Computed values

[r2SCAN+rVV10] Fr2Rh3S4 (Fmmm): nearest neighbours (Rh–S) = 2.33 Å, nearest neighbours (Fr–S) = 3.56 Å